Computed values

Calculations on Zr₂Se₂BrCl (space group Pmm2) with r2SCAN+rVV10 yield a minimum Zr–Cl interatomic distance of 2.59 angstrom, a minimum Zr–Se interatomic distance of 2.66 angstrom and a minimum Zr–Br interatomic distance of 2.73 angstrom.